Simulation summary

* Ni8CuAu3 in P-6m2, hexagonal: PBEsol a-axis length 4.172 Å, unit-cell edge length c 9.900 Å, volumetric mass density 12.51 g cm⁻³, average nearest-neighbor distance 2.407 Å, distance from copper to the closest atom in its first coordination shell 2.355 Å, largest Cu–ligand distance in the first coordination shell 2.686 Å
* beta-Ga2O3 in C2/m, Be on Ga's site next to Zn on Ga's site: PBE0 (-/0) acceptor level above the valence band 1.80 eV, (2-/-) double acceptor level above the valence band 2.22 eV
* hexagonal BN, aluminum atom occupying a boron lattice site neighboring an aluminum atom occupying a boron lattice site (AlB–AlB): r2SCAN (remark: Al_B–Al_B(0) has rearranged away from the named sites; Al_B–Al_B(-1) has rearranged away from the named sites) (-/0) acceptor level above the valence band 3.83 eV
* In7GaSe4S4 in P3m1, at 1 GPa: r²SCAN+D3(BJ) electron effective mass 0.17 m_e